DFT results

double perovskite Cs2NaFeCl6 [Fm-3m] | r2SCAN+U+rVV10 | cell volume V: 1082 Å³ | number of formula units Z: 4